Simulation summary

| compound | symmetry | theory | remark | result |
|---|---|---|---|---|
| C15 NdMg₂(100) with an antiperovskite Ti₃AlN(100) overlayer | - | r2SCAN+rVV10 | - | work of separation 1.97 J/m²; shortest distance across 2.77 Å; contact potential 1.10 eV |
| KAg₃TiSe₄ | P4̄3m, cubic | PBEsol | - | formation energy -0.65 eV/atom |
| amorphous Hf48Nb22La20Ba10 oxide | - | r2SCAN+rVV10 | a learned potential made the glass | electronic dielectric constant 4.13; static dielectric constant 20.3 |
| CuFe4AlS8 | R3m | r2SCAN | the magnetic order is undecided | magnetic moment 0.00 μB/atom |